La1 Pt3 (P6_3/mmc)
functional: DFT-r2SCAN
magnetic moment: 0.00 μB per formula unit

half-Heusler ScNiSb
functional: DFT-r2SCAN
magnetic moment: 0.00 μB per formula unit

Co2 Pd1 Rh3 (Cmcm)
functional: DFT-r2SCAN
magnetic moment: 7.06 μB per formula unit

Co1 Hf1 Ni1 Ru1 (F-43m)
functional: LDA (VWN)
remark: another spin order may be lower
magnetic moment: 2.55 μB per formula unit

Pd3 Sc1 Y6 (Cmc2_1)
functional: DFT-r2SCAN
magnetic moment: 0.33 μB per formula unit

Bi1 La1 Sn1 (P4/nmm)
functional: rev-vdW-DF2
magnetic moment: 0.00 μB per formula unit

Pt1 Pu1 (Pm-3m)
functional: DFT-HSE06
remark: another spin order may be lower
magnetic moment: 5.62 μB per formula unit

K3Hg2In3O8 (P-1)
functional: DFT-r2SCAN
magnetic moment: 0.00 μB per formula unit